* TaO2(100)/Ta2B(101) junction: r²SCAN+rVV10 interface separation energy 2.63 J m⁻², minimum interfacial distance 1.96 angstrom, work function difference (film minus the substrate) 0.979 eV